First-principles data

PaPuZr2N4 (space group P2/m, #10); r2SCAN; net magnetic moment 0.00 μB/formula unit
KNaSb2S4 (space group P2/c, #13); r²SCAN+rVV10; net magnetic moment 0.00 μB/formula unit
MnP2 (space group Pnnm, #58); r²SCAN+rVV10; net magnetic moment 0.00 μB/formula unit
Mn2CoNi2Si (space group C2/m); r2SCAN; net magnetic moment 0.00 μB/formula unit
GdZnSi (space group P-6m2); PBEsol; net magnetic moment 7.24 μB/formula unit
LaNdRh4Pt6 (space group Immm); PBEsol+SOC (remark: another spin order may be lower); net magnetic moment 2.93 μB/formula unit
K3In2Br5 (space group I4/mmm, #139); r²SCAN+rVV10; net magnetic moment 0.00 μB/formula unit
Sr2EuTaO6 (space group R-3); r2SCAN (remark: the magnetic order is undecided); net magnetic moment 6.0 μB/formula unit
TaMnRu2 (space group Fm-3m); r2SCAN; net magnetic moment 0.00 μB/formula unit
(SCl3)(ICl4) (space group Cm, #8); r²SCAN+D4; net magnetic moment 0.00 μB/formula unit
La2NiVO6 (space group R-3, #148); HSEsol (remark: not the ground state); net magnetic moment 3.0 μB/formula unit
La5Sn2Ge (space group Pbam, #55); r²SCAN+rVV10 (remark: the magnetic order is undecided); net magnetic moment 2.71 μB/formula unit
TlAuVCl6 (space group P1, #1); r²SCAN+U+rVV10; net magnetic moment 1.00 μB/formula unit
CoAg (space group P-6m2, #187); LDA (remark: another spin order may be lower); net magnetic moment 1.61 μB/formula unit
HAsO2 (space group Pna21, #33); r²SCAN+D4; net magnetic moment 0.00 μB/formula unit
La2Bi4O6Te3 (space group C2/m, #12); r²SCAN+rVV10; net magnetic moment 0.00 μB/formula unit
SrLaIn2As3 (space group P3m1, #156); r²SCAN+rVV10; net magnetic moment 0.00 μB/formula unit
Na2NiVCl6 (space group R3, #146); r²SCAN+U; net magnetic moment 1.0 μB/formula unit
SnMoO5 (space group P21, #4); r²SCAN+rVV10; net magnetic moment 0.00 μB/formula unit
Pb3GeO5 (space group P21, #4); r2SCAN; net magnetic moment 0.00 μB/formula unit
Ti2TaRu (space group Fm-3m); PBE; net magnetic moment 0.00 μB/formula unit
Hf4CuGe (space group I422); r2SCAN; net magnetic moment 0.61 μB/formula unit
LiFeCl4 (space group I-4, #82); PBEsol (remark: another spin order may be lower); net magnetic moment 5.00 μB/formula unit
HfFeSi2 (space group Immm); PBE; net magnetic moment 0.00 μB/formula unit